Cu2In3Ti3 in P-62m was studied in DFT-r2SCAN, where its distance to the convex hull equals 42 meV/atom, its cohesive energy E_c equals 3.82 eV per atom, its total DOS at the Fermi energy equals 0.60 per eV per atom, its bare electronic specific heat coefficient γ equals 11.20 mJ/(mol K²) and its ρ_calc equals 7.41 g/cm^3.

Within DFT-r2SCAN, Bi4La3Ni3 in I-43d is found to have a distance to the convex hull of 83 meV/atom, a cohesive energy E_c of 4.19 eV per atom, a total DOS at the Fermi energy of 0.94 per eV per atom, a bare electronic specific heat coefficient γ of 22.1 mJ/(mol K²), a ρ_calc of 9.61 g/cm^3 and a SOC-corrected formation energy of -0.691 eV per atom.

InSn4 in Immm was studied in DFT-r2SCAN, where its distance to the convex hull equals 193 meV/atom, its cohesive energy E_c equals 2.90 eV per atom, its total DOS at the Fermi energy equals 0.44 per eV per atom, its bare electronic specific heat coefficient γ equals 5.15 mJ/(mol K²), its ρ_calc equals 7.18 g/cm^3 and its SOC-corrected formation energy equals 0.198 eV per atom.

Within DFT-r2SCAN, Pd4Sn2Sr3 in C2/m is found to have a distance to the convex hull of 17 meV/atom, a cohesive energy E_c of 3.90 eV per atom, a total DOS at the Fermi energy of 0.54 per eV per atom, a bare electronic specific heat coefficient γ of 11.43 mJ/(mol K²), a ρ_calc of 6.82 g/cm^3 and a SOC-corrected formation energy of -0.748 eV per atom.

Within DFT-r2SCAN, AlHf2 in I4/mcm is found to have a distance to the convex hull of 37 meV/atom, a cohesive energy E_c of 5.75 eV per atom, a total DOS at the Fermi energy of 0.87 per eV per atom, a bare electronic specific heat coefficient γ of 6.18 mJ/(mol K²), a ρ_calc of 10.5 g/cm^3 and a SOC-corrected formation energy of -0.312 eV per atom. In experiments on it, the density is 10.283 g/cm³ (X-ray).

Within DFT-r2SCAN, Ti6MnAs2 in P-62m is found to have a distance to the convex hull of 38 meV/atom, a cohesive energy E_c of 4.75 eV per atom, a total DOS at the Fermi energy of 0.65 per eV per atom, a bare electronic specific heat coefficient γ of 13.86 mJ/(mol K²) and a ρ_calc of 5.74 g/cm^3.

Within DFT-r2SCAN, C4Dy2Fe in Ibam is found to have a distance to the convex hull of 0.0 meV/atom, a total DOS at the Fermi energy of 0.03 per eV per atom, a bare electronic specific heat coefficient γ of 0.56 mJ/(mol K²), a ρ_calc of 7.95 g/cm^3 and a total moment (4f moments not included) of 0.00 μB per formula unit.

GaLa3O in P4/mmm was studied in DFT-r2SCAN, where its distance to the convex hull equals 103 meV/atom, its cohesive energy E_c equals 4.92 eV per atom, its total DOS at the Fermi energy equals 0.92 per eV per atom, its bare electronic specific heat coefficient γ equals 10.85 mJ/(mol K²) and its ρ_calc equals 6.84 g/cm^3.

BNb4Te5 in C2/m was studied in DFT-r2SCAN, where its distance to the convex hull equals 42 meV/atom, its cohesive energy E_c equals 4.90 eV per atom, its total DOS at the Fermi energy equals 0.29 per eV per atom, its bare electronic specific heat coefficient γ equals 6.8 mJ/(mol K²), its ρ_calc equals 7.33 g/cm^3 and its SOC-corrected formation energy equals -0.566 eV per atom.

Pt4Rh4W in P1 was studied in DFT-r2SCAN, where its distance to the convex hull equals 39 meV/atom, its cohesive energy E_c equals 6.00 eV per atom, its total DOS at the Fermi energy equals 1.02 per eV per atom, its bare electronic specific heat coefficient γ equals 21.69 mJ/(mol K²), its ρ_calc equals 17.42 g/cm^3 and its SOC-corrected formation energy equals -0.169 eV per atom.

Co4Ge7Sc4 in I4/mmm was studied in DFT-r2SCAN, where its distance to the convex hull equals 0.0 meV/atom, its cohesive energy E_c equals 4.71 eV per atom, its total DOS at the Fermi energy equals 0.51 per eV per atom, its bare electronic specific heat coefficient γ equals 18.0 mJ/(mol K²) and its ρ_calc equals 6.78 g/cm^3.

Ge2NiSnSr in I4mm was studied in DFT-r2SCAN, where its distance to the convex hull equals 51 meV/atom, its cohesive energy E_c equals 3.91 eV per atom, its total DOS at the Fermi energy equals 0.38 per eV per atom, its bare electronic specific heat coefficient γ equals 4.45 mJ/(mol K²), its ρ_calc equals 6.52 g/cm^3 and its SOC-corrected formation energy equals -0.415 eV per atom.

Within DFT-r2SCAN, La2Co3Si5 in Ibam is found to have a distance to the convex hull of 40 meV/atom, a cohesive energy E_c of 5.16 eV per atom, a total DOS at the Fermi energy of 0.52 per eV per atom, a bare electronic specific heat coefficient γ of 12.3 mJ/(mol K²) and a ρ_calc of 6.12 g/cm^3.

Au6Ba2GaZn in R-3m was studied in DFT-r2SCAN, where its distance to the convex hull equals 51 meV/atom, its cohesive energy E_c equals 3.47 eV per atom, its total DOS at the Fermi energy equals 0.38 per eV per atom, its bare electronic specific heat coefficient γ equals 8.9 mJ/(mol K²), its ρ_calc equals 10.85 g/cm^3 and its SOC-corrected formation energy equals -0.567 eV per atom.

AuBiMgTe3 in P21/m was studied in r2SCAN+rVV10, where its distance to the convex hull equals 99 meV/atom, its cohesive energy E_c equals 2.98 eV per atom, its total DOS at the Fermi energy equals 0.26 per eV per atom, its bare electronic specific heat coefficient γ equals 3.66 mJ/(mol K²), its ρ_calc equals 7.66 g/cm^3 and its SOC-corrected formation energy equals -0.343 eV per atom.

Within DFT-r2SCAN, CoNbRhZn in F-43m is found to have a distance to the convex hull of 25 meV/atom, a cohesive energy E_c of 4.88 eV per atom, a total DOS at the Fermi energy of 0.41 per eV per atom, a bare electronic specific heat coefficient γ of 3.84 mJ/(mol K²) and a ρ_calc of 9.54 g/cm^3.